Within r2SCAN, HfTeO5 [C2/c] (at 600 K) is found to have a median group speed of heat-carrying modes in the direction of poorest heat conduction of 2.2 km s⁻¹ and a κ-weighted median phonon lifetime for transport along the least conductive direction of 3.4 ps.
Within r2SCAN, Sr2Zn2O2TeSe [P3m1] (at 300 K) is found to have a phonon frequency at 50% of cumulative κ_lat (grain size 100 nm) of 66 cm^-1 and a phonon frequency at 90% of cumulative κ_lat (grain size 100 nm) of 141 cm^-1.
Within r2SCAN, Cu3In3Ta2S8 [No. 5] is found to have a nearest-neighbour bond length d(Ta–S) of 2.28 Å, a nearest-neighbour bond length d(Cu–S) of 2.32 Å and a nearest-neighbour bond length d(In–S) of 2.98 Å.
CuBe2GaTe4 [No. 121] was studied in r²SCAN+rVV10, where its average Cu vibrational frequency ωav equals 139 cm^-1, its average Be vibrational frequency ωav equals 415 cm^-1, its average Ga vibrational frequency ωav equals 172 cm^-1 and its average Te vibrational frequency ωav equals 121 cm^-1.
MgYGe [No. 139] was studied in PET-OMAD-S (machine-learned potential), where its elastic stiffness coefficient c44 equals 42.39 GPa, its VRH Poisson's ratio equals 0.210, its vL (polycrystal) equals 5.202 km s⁻¹, its polycrystalline transverse sound velocity equals 3.151 km s⁻¹ and its θD from the mean sound velocity equals 372.0 K.
Fe3NiPt4 [No. 51] was studied in r2SCAN, where its ΔEf equals -0.30 eV/atom.
Electrons in ZnAl2GeN4 [I-42m] was studied in HSE06+SOC, where its largest ratio of power factor to scattering time at 600 K with a thermopower of at least 100 μV/K in magnitude equals 6.2 ×10¹⁰ W/(m K² s) and its largest ratio of power factor to scattering time at 900 K with a thermopower of at least 100 μV/K in magnitude equals 15 ×10¹⁰ W/(m K² s).
Within r²SCAN+rVV10, Ba2GaBiO [No. 11] is found to have a hole effective mass along the b axis of 0.27 m_0, an effective hole mass 24° away from the [101] direction of 0.50 m_0 and an effective hole mass 2° away from the [10−1] direction of 2.1 m_0.
Within r2SCAN, KGd(SO4)2 [No. 2] is found to have an E_hull of 0.0 meV atom⁻¹, an atomization energy per atom of 5.04 eV/atom and a density of 3.98 g/cc.
ε-Bi2O3 [Pccn] was studied in r2SCAN, where its bismuth electric field gradient (Vzz) equals -57.2 ×10²¹ V/m², its EFG asymmetry parameter η at the Bi site equals 0.48, its magnitude of the Bi quadrupole coupling constant equals 584 MHz and its position of the highest-frequency peak in the bismuth NQR spectrum equals 95.5 MHz.
Th2ScB6C3 [No. 191] was studied in r2SCAN, where its free-carrier plasma energy without interband screening equals 4.34 eV, its lowest of the three principal unscreened plasma energies equals 4.29 eV, its lowest-energy plasmon equals 17.41 eV, its solar absorptance αs (opaque) equals 49 %, its visible light transmittance of a 10 nm film equals 38 % and its width of the photon-energy range with hyperbolic dispersion equals 0.00 eV.
Ir7Zn [No. 225] was studied in r2SCAN, where its free-carrier plasma energy without interband screening equals 7.67 eV, its localized surface plasmon resonance quality factor −ε1/ε2 at 633 nm equals 0.75, its solar absorptance αs (opaque) equals 21 %, its visible light transmittance of a 10 nm film equals 12 % and its mean imaginary dielectric constant ε₂ due to interband transitions at wavelengths of 800 to 2500 nm equals 74.
HgAsP [No. 156] was studied in r²SCAN+SOC (remark: The undoped crystal's own electrons and holes change the coefficient by 10 μV/K or more up to 10¹⁹ per cm³ at 600 K and up to 10¹⁹ at 900 K, and the second set's often at heavier doping and lower temperature too. Those values, of which some even have their sign reversed, hang on the gap, and on giving electrons and holes the same relaxation time. r2SCAN usually makes a gap too narrow. HSE06 gives these bands a gap of 0.61 eV), where its intrinsic carrier concentration at 300 K equals 3.9e+15 cm⁻³, its intrinsic carrier concentration at 600 K equals 8.8e+17 cm⁻³ and its intrinsic carrier concentration at 900 K equals 7.2e+18 cm⁻³.
Ti5VMn6 [Immm] was studied in r2SCAN, where its vanadium electric field gradient (Vzz) equals -0.30 ×10²¹ V/m², its EFG asymmetry parameter η at the V site equals 0.13, its magnitude of the V quadrupole coupling constant equals 0.380 MHz and its position of the highest-frequency peak in the vanadium NQR spectrum equals 0.081 MHz.
LiAsF6 [No. 148] was studied in r²SCAN shifted to the HSE06 gap, where its static refractive index n(0) equals 1.41, its clamped-ion dielectric permittivity ε(∞) equals 2.00, its real part of the complex refractive index at 589 nm equals 1.42, its zero-frequency electronic birefringence Δn(0) equals 0.000, its birefringence at 589 nm equals 0.000 and its Abbe's number equals 110.
BN [No. 42] was studied in r²SCAN+rVV10, where its directionally averaged hole effective mass (harmonic mean) equals 0.929 m_0.
Within r²SCAN+rVV10, a rhombohedral RbErS2 (10-14)/tetragonal scandium phosphate (110) junction is found to have a work of separation per unit area of 0.39 J m-2, a closest atomic contact across the interface of 2.49 Å and an interfacial dipole of -0.81 eV.
ZrAg4 [No. 71] was studied in r2SCAN, where its lattice parameter a equals 2.947 Å, its unit-cell parameter b equals 4.174 Å, its cell parameter along the c axis equals 14.76 Å, its density equals 9.562 g/cc, its mean nearest-neighbour (NN) spacing equals 2.895 Å and its shortest interatomic distance d_min equals 2.881 Å.
Within HSE06, ScIn2AlGaN5 [No. 8] is found to have a ΔEf of -0.67 eV/atom.
Within HISS, the (11-20) surface of MgYAlGe2 [No. 156] (film thickness 4.2 Å) is found to have a surface electron affinity χ of 3.33 eV.
Within HSE06, K2CaTa2O7 [I4/mmm] is found to have a calculated lowest direct bandgap of 4.146 eV and a directionally averaged hole effective mass (harmonic mean) of 1.981 m_0.
Nb3Ni2 [No. 194] was studied in PBEsol, where its lowest optical phonon frequency at Γ (imaginary shown as negative) equals 70.93 cm^-1.
BeZn5S4Te2 [No. 156] was studied in r2SCAN, where its density equals 4.635 g/cc, its mean nearest-neighbour (NN) spacing equals 2.360 Å, its lattice parameter a equals 3.931 Å, its cell parameter along the c axis equals 19.26 Å and its Be-site bond length averaged over the 4 nearest neighbours equals 2.422 Å.
Electron transport in RhSnSbO6 [No. 102] was studied in r²SCAN+SOC, where its thermopower S with 1e+18 carriers/cm³ at 600 K equals -564 μV/K, its thermopower S with 1e+19 carriers/cm³ at 600 K equals -369 μV/K, its thermopower S with 1e+20 carriers/cm³ at 600 K equals -194 μV/K and its thermopower S with 1e+21 carriers/cm³ at 600 K equals -82 μV/K.